layered hexagonal MgMoN2 (element: N) was studied in HSE06, where its principal EFG component V_zz at N equals -2.11 10²¹ V/m², its nitrogen quadrupole asymmetry parameter equals 0.00, its quadrupole coupling constant (QCC) of ¹⁴N equals 1.044 MHz and its highest ¹⁴N NQR frequency equals 0.783 MHz.